First-principles data

- galena (PbS) (space group Fm-3m): r2SCAN meta-GGA unit cell volume (Z = 4) 213.2 Å³, volume per atom 26.65 Å³
- La3S4 (space group I-43d): LAK unit cell volume 702.2 Å³, number of atoms in the cell 28
- Ti$_{2}$Mo$_{2}$In (space group I4/mmm): r2SCAN meta-GGA unit cell volume (10 atoms) 170.1 Å³
- Sc$_{4}$PSeS$_{2}$ (space group P2/m): DFT (PBEsol) unit cell volume 144.3 Å³, number of atoms in the cell 8
- Fe$_{3}$Cu (space group Pm-3m): PET-OMat-S (machine-learned potential) unit cell volume (Z = 1) 46.90 Å³, volume per atom 11.73 Å³
- Sc4CoCu3 (space group P4/mmm): vdW-DF-cx unit cell volume 127.9 Å³, number of atoms in the cell 8
- Ba$_{2}$ScInTeSe$_{4}$ (space group Cmc2$_{1}$): r2SCAN+rVV10 unit cell volume (Z = 4) 1073 Å³, volume per atom 29.81 Å³
- Tl$_{2}$Ge$_{2}$O$_{7}$ (space group Fd-3m): r2SCAN meta-GGA unit cell volume (88 atoms) 975.0 Å³
- NaPdH$_{4}$ (space group Cmmm): r2SCAN+rVV10 unit cell volume 238.3 Å³, number of formula units Z 4
- A15 Ta$_{3}$Sb: PET-MAD-S 1.6 (machine-learned potential) unit cell volume 146.2 Å³, number of atoms in the cell 8
- Zn$_{3}$HgSe$_{4}$ (space group P-43m): Stillinger-Weber (force field) unit cell volume 191.9 Å³, number of formula units Z 1, volume per atom 23.98 Å³
- Ca$_{2}$TiGeAs$_{4}$ (space group I-4): PET-OMAD-S (machine-learned potential) unit cell volume (Z = 2) 393.9 Å³
- HfNbV$_{4}$ (space group F-43m): r2SCAN meta-GGA unit cell volume 374.4 Å³, number of atoms in the cell 24
- TlSe-type InGaSe$_{2}$: DFT (PBEsol) unit cell volume 397.1 Å³, number of formula units Z 4, volume per atom 24.82 Å³
- Al(H$_{2}$PO$_{4}$)$_{3}$ (space group R3c): r2SCAN+rVV10 unit cell volume (hexagonal axes, 132 atoms) 1435 Å³
- LiSr$_{2}$AuP$_{2}$ (space group Pmma): r2SCAN+rVV10 unit cell volume 267.7 Å³, number of formula units Z 2